Calculated properties

DFT-PBEsol predicts that Cd₂Hg₂MgSe₅ (R3m) has a unit cell volume (hexagonal axes) of 843.9 Å³ and a number of formula units Z of 3.
DFT-r2SCAN gives MgZn4O5 (I-4m2) a unit cell volume of 237.0 Å³ and a number of formula units Z of 2.
r²SCAN+rVV10 gives BiAlO3 (Pcca) a unit cell volume of 263.6 Å³, a number of atoms in the cell of 20 and a volume per atom of 13.18 Å³.
MS-B86bl predicts that Cs2MgPbS4 (I-42m) has a unit cell volume (Z = 2) of 531.9 Å³ and a volume per atom of 33.25 Å³.
WC predicts that AuBaGe₃ (I4mm) has a unit cell volume of 223.3 Å³ and a number of atoms in the cell of 10.
HISS gives FrTe₂Y (P6₃/mmc) a unit cell volume (Z = 2) of 321.5 Å³ and a volume per atom of 40.18 Å³.
MACE-MPA-0 (machine-learned potential) predicts that B₂Ta (P6₃/mmc) has a unit cell volume (12 atoms) of 116.9 Å³.
DFT-r2SCAN gives Ge₂NdRh₂ (I4/mmm) a unit cell volume (10 atoms) of 180.8 Å³.
r²SCAN+rVV10 predicts that BBaBiO₄ (Pnma) has a unit cell volume (28 atoms) of 422.0 Å³.
MACE-MPA-0 (machine-learned potential) gives wurtzite OZn a unit cell volume (Z = 2) of 49.66 Å³.
CHGNet 0.3.0 (machine-learned potential) predicts that CoEuO₃ perovskite has a unit cell volume (20 atoms) of 229.0 Å³.
DFT-PBEsol predicts that antifluorite Na₂Se has a unit cell volume of 309.2 Å³ and a number of atoms in the cell of 12.